{"formula": "Zr4SiC5", "sg": "R3m, #160", "xc": "rev-vdW-DF2", "unit cell volume (hexagonal axes) [Å³]": 450.2, "number of atoms in the cell": 30, "volume per atom [Å³]": 15.01}
{"formula": "CaNi2Cd", "sg": "R-3m, #166", "xc": "r2SCAN+rVV10", "volume of the conventional unit cell (hexagonal axes, Z = 3) [Å³]": 231.2}
{"formula": "Ti2Nb2Cu3", "sg": "P3m1, #156", "xc": "DFT-HSE06", "unit cell volume [Å³]": 104.2, "number of atoms in the cell": 7, "volume per atom [Å³]": 14.88}
{"formula": "TiTaN", "sg": "P4/nmm, #129", "xc": "DFT-PBEsol", "unit cell volume [Å³]": 74.49, "number of atoms in the cell": 6}
{"formula": "Cr2Rh3Zn", "sg": "Pmmm, #47", "xc": "DFT-r2SCAN", "cell volume V (Z = 1) [Å³]": 81.12, "volume per atom [Å³]": 13.52}
{"formula": "PCl3", "sg": "P6_3, #173", "xc": "DFT (LDA)", "unit cell volume [Å³]": 181.1, "number of atoms in the cell": 8}
{"formula": "Ti3InO", "sg": "Cmcm, #63", "xc": "DFT-PBEsol", "unit-cell volume [Å³]": 291.2, "number of atoms in the cell": 20, "volume per atom [Å³]": 14.56}
{"formula": "Na2AuBi", "sg": "Cmcm", "xc": "WC", "cell volume [Å³]": 418.6, "number of atoms in the cell": 16}
{"formula": "TaOBr3", "sg": "Aem2, #39", "xc": "rev-vdW-DF2", "volume of the conventional unit cell (Z = 4) [Å³]": 642.8}
{"formula": "Sr3Ga2P4", "sg": "C2/c, #15", "xc": "DFT-HSE06", "unit cell volume (Z = 4) [Å³]": 897.8}
{"formula": "Mo4C2SiGe", "sg": "P-6m2, #187", "xc": "DFT-HSE06", "volume of the conventional unit cell [Å³]": 102.7, "number of formula units Z": 1}
{"formula": "Ta5NbN6", "sg": "P-6, #174", "xc": "PET-OMAD-S (machine-learned potential)", "unit-cell volume (Z = 1) [Å³]": 135.1, "volume per atom [Å³]": 11.26}
{"formula": "Ca3MgFe2(CO3)6", "sg": "P-3, #147", "xc": "DFT-r2SCAN", "cell volume [Å³]": 324.3, "number of formula units Z": 1, "volume per atom [Å³]": 10.81}
{"formula": "spherocobaltite (CoCO3)", "xc": "DFT-r2SCAN", "unit-cell volume (hexagonal axes) [Å³]": 277.8, "number of formula units Z": 6, "volume per atom [Å³]": 9.260}
{"formula": "WAu", "sg": "Pm-3m, #221", "xc": "EAM (force field)", "volume of the unit cell (2 atoms) [Å³]": 33.92}
{"formula": "NbMo5PtCu", "sg": "Pmm2, #25", "xc": "PET-MAD-S 1.6 (machine-learned potential)", "unit cell volume (Z = 1) [Å³]": 122.6}
{"formula": "CdAu5Ag2", "sg": "Immm", "xc": "DFT-PBEsol", "volume of the unit cell (Z = 2) [Å³]": 274.0}
{"formula": "AgHg2InS4", "sg": "Cm, #8", "xc": "DFT-r2SCAN", "conventional cell volume [Å³]": 405.8, "number of atoms in the cell": 16}
{"formula": "MgLa2O4", "sg": "I4/mmm, #139", "xc": "PET-OMat-S+D3(BJ) (machine-learned potential)", "unit cell volume (Z = 2) [Å³]": 188.7, "volume per atom [Å³]": 13.48}
{"formula": "NaFeO2", "sg": "Pna21", "xc": "DFT-r2SCAN", "conventional cell volume (16 atoms) [Å³]": 215.0}
{"formula": "PdIr7Si4", "sg": "I-42m, #121", "xc": "WC", "volume of the unit cell [Å³]": 354.3, "number of atoms in the cell": 24}
{"formula": "NiAgCu2", "sg": "P4/mmm, #123", "xc": "DFT-PBEsol", "unit-cell volume [Å³]": 49.60, "number of atoms in the cell": 4}
{"formula": "Sc3SnO2", "sg": "P63/mmc", "xc": "DFT-HSE06", "unit-cell volume (12 atoms) [Å³]": 175.6}
{"formula": "wurtzite BeO", "xc": "WC", "unit cell volume (4 atoms) [Å³]": 28.00}
{"formula": "MnSe", "sg": "Fm-3m", "xc": "DFT (LDA)", "cell volume (Z = 4) [Å³]": 134.0}
{"formula": "Al4PAs2Sb", "sg": "R3m, #160", "xc": "r2SCAN+D4", "volume of the conventional unit cell (hexagonal axes) [Å³]": 565.6, "number of formula units Z": 3}
{"formula": "SrScPt", "sg": "P4/nmm, #129", "xc": "r2SCAN+rVV10", "unit-cell volume [Å³]": 160.1, "number of atoms in the cell": 6, "volume per atom [Å³]": 26.68}
{"formula": "Ag3SbO4", "sg": "P-3m1", "xc": "DFT-r2SCAN", "unit cell volume (16 atoms) [Å³]": 254.2}
{"formula": "Y4NiCu3", "sg": "P4/mmm, #123", "xc": "PET-OMat-S (machine-learned potential)", "unit-cell volume [Å³]": 163.9, "number of formula units Z": 1}
{"formula": "Ni3Sn-type LaAl3", "sg": "P6_3/mmc, #194", "xc": "MACE-MPA-0 (a learned potential that was trained on PBE), at its own relaxed structure and not DFT's", "volume of the unit cell (Z = 2) [Å³]": 177.2}
{"formula": "CsErS2", "sg": "R-3m", "xc": "DFT-PBEsol", "unit cell volume (hexagonal axes) [Å³]": 332.5, "number of atoms in the cell": 12}
{"formula": "CaCdFe5Zn5", "sg": "P3m1", "xc": "MACE-MPA-0 (machine-learned potential)", "volume of the conventional unit cell (Z = 1) [Å³]": 189.2}